Simulation summary

* NaAgS$_2$O$_3$·H$_2$O (space group Pc, #7): r2SCAN electrons per atom (filled shells, O 2p) 4.9, band centre from the valence band top (filled shells, O 2p) -4.96 eV
* Ag$_2$HgSiSe$_2$S$_2$ (space group C2, #5): r2SCAN (remark: without LO-TO splitting) highest zone-center phonon 503 cm⁻¹
* CsCoIO$_6$ (space group P312, #149): r2SCAN electron density of states mass 23 m_e, effective density of conduction states at 300 K 2.7e+21 per cm³, distance to the next conduction band of its spin 0.00 eV, hole mass 18 m_e, hole density of states mass 13 m_e, effective density of valence states at 300 K 1.2e+21 per cm³
* 2H delafossite AgAlO$_2$, shear strain of +3.6% between the [11$\bar{2}$0] and [1$\bar{1}$00] directions: GLLB-SC calculated smallest direct gap 3.636 eV
* BaIn4As2 (space group C2/m): PBEsol density of states within about 0.2 eV of the Fermi level 0.414 states/eV per atom
* Rh$_3$CoNi$_{12}$ (space group P4/mmm, #123): r²SCAN+rVV10 (remark: doubtful: it includes the strain energy of another functional's geometry) formation energy 0.02 eV per atom
* LaNiF$_7$ (space group P2$_1$/c, #14): r²SCAN+U calculated least direct gap 2.47 eV
* monoclinic gallium oxide (100)/monoclinic alumina(100) junction: r²SCAN+rVV10 with HSE06 band edges valence offset (film less substrate) -0.555 eV, conduction offset (film less substrate) -3.03 eV; vs measured: the interface of Al2O3 with Ga2O3: conduction band offset = 3.16 eV (Al2O3's edge is the higher, single crystal, Al2O3 by PVD, XPS Kraut method); the interface of Ga2O3 with Al2O3: valence band offset = 0.07 eV (Ga2O3's edge is the higher, film, ALD Al2O3, type I, error 0.20 eV, XPS)
* Bi2Si3O9 (space group P63/m), P on Si's site: DD-RSH-CAM transition level above valence band (+1/0) 5.42 eV, transition level below conduction band (+1/0) 1.22 eV, transition level above valence band (0/-1) 5.82 eV, transition level below conduction band (0/-1) 0.81 eV
* double perovskite La$_2$NiMnO$_6$ (space group P2$_1$/c, #14): r²SCAN+U electrons per atom (filled shells, La 5d) 1.1, band centre from the valence band top (filled shells, La 5d) -3.10 eV, electrons per atom (filled shells, La 4f) 0.2, band centre from the valence band top (filled shells, La 4f) -2.15 eV, electrons per atom (filled shells, Ni 3d) 8.1, band centre from the valence band top (filled shells, Ni 3d) -2.95 eV
* Ba6Pd2S (space group P21/c): r2SCAN resistivity times mean free path along worst axis 76.7 ×10⁻¹⁶ Ω m²
* C11H18O3S2 (space group C2): r²SCAN+rVV10 bulk modulus 11 GPa
* hexagonal WC (space group P-6m2), In substituting for W, 1 in 18: HSE06 substitution energy 6.33 eV
* MnGa4 (space group Im-3m), +1% biaxial strain in the (110) plane: r2SCAN (remark: not the ground state) magnetic moment 0.17 μB per atom
* PdSeO$_4$ (space group C2/c, #15), oxygen vacancy (V$_\text{O}$), 8f (0.18, 0.08, 0.78), at equilibrium with the competing phases the host would decompose into: r²SCAN with HSE06 band edges (remark: further charges may be stable) formation energy with Fermi level in mid gap 0.84 eV
* Y$_2$Ni$_2$Al$_3$ (space group C2/m, #12): r2SCAN mean Bader charge (Y) 1.54 e, mean Bader charge (Ni) -2.60 e, mean Bader charge (Al) 0.71 e
* Y$_2$MgTe$_3$ (space group R$\bar{3}$c, #167): r²SCAN+rVV10 mean Bader basin volume (Y) 17.4 Å³, mean Bader basin volume (Mg) 7.8 Å³, mean Bader basin volume (Te) 44.2 Å³
* SrB$_2$O$_4$ (space group Pbcn, #60), beryllium-on-boron substitution (Be$_\text{B}$): r²SCAN with HSE06 band edges emission width at 300 K (electron capture at charge 0) 0.82 eV
* W2TeSe2S (space group P3m1): r²SCAN+rVV10 gap slope with pressure 6.1 meV/GPa, calculated gap slope with log volume -0.24 eV, calculated least direct gap slope with log volume -1.56 eV, hydrostatic bulk modulus 39.2 GPa
* GaCrSe$_3$ (space group Cmc2$_1$, #36): r²SCAN+rVV10 bulk over shear modulus 1.85, longitudinal sound speed 3.64 km/s, transverse sound speed 2.04 km/s, mean sound speed 2.27 km/s, Debye temperature 240 K, minimum lattice thermal conductivity 0.54 W/(m K)
* FeAl$_2$Se$_4$ (space group I$\bar{4}$, #82): HSE06 calculated band gap 2.88 eV
* RhPt (space group I41/amd): r2SCAN electrons per atom (filled shells, Rh 4d) 8.2, band centre from the Fermi level (filled shells, Rh 4d) -2.91 eV, electrons per atom (filled shells, Pt 5d) 8.9, band centre from the Fermi level (filled shells, Pt 5d) -3.82 eV
* TaNiPt (space group C2/m), 2 + 2 superlattice: SevenNet-l3i5 (machine-learned potential) formation energy -0.52 eV per atom
* cubic titanium nickel tin (110)/monoclinic barium bismuthate (10$\bar{1}$) interface: r²SCAN+rVV10 work of separation 3.54 J/m², shortest distance across 1.73 Å, interface dipole -0.19 eV
* SrGeNb$_2$O$_8$ (space group C2/m, #12), -3% equibiaxial strain in (001), other strain components zero: PBEsol energy relative to the unstrained cell 12.64 meV/atom, mean in-plane stress, positive in tension -4.597 GPa
* Ca2IrGaN (space group P4/mmm): PET-OMat-S (machine-learned potential) lowest optical phonon at the zone centre (negative if imaginary) 26.11 cm⁻¹
* FeGa$_2$Se$_4$ (space group I$\bar{4}$, #82): r²SCAN and HSE06 electronic permittivity 6.64, refractive index 2.58, reflectance below the gap 0.194, electronic polarisability 26.7 Å³ per formula unit
* trirutile CoTa$_2$O$_6$: r²SCAN+U and HSE06 highest polar longitudinal frequency 877 cm-1
* LiNd$_5$Se$_8$ (space group I$\bar{4}$, #82): r²SCAN+rVV10 shifted to the HSE06 gap refractive index at long wavelengths 2.87, electronic permittivity 8.23, refractive index at 589 nm 3.19, birefringence at long wavelengths 0.032, birefringence at 589 nm 0.024, onset of direct absorption at 1 per μm 2.47 eV
* Cu$_2$AlCrO$_4$ (space group P$\bar{3}$m1, #164), 600 K: r²SCAN+U frequency below which heat is carried (50%) 127 cm-1, frequency below which heat is carried (90%) 325 cm-1
* BiYO$_3$/BaZr$_x$Sn$_{1-x}$O$_3$ (x = 0.5) heterojunction, (001) orientation, at the in-plane lattice constant of BiYO$_3$: a dielectric-dependent hybrid + spin-orbit coupling (remark: this method failed a lab check: barrier for electrons) electron barrier from the first layer into the second 1.317 eV
* Mn5Si3-type Zr5Si3 (space group P63/mcm), Ag substituting for Zr (8-fold site), 1 in 20: HSE06 substitution energy 2.32 eV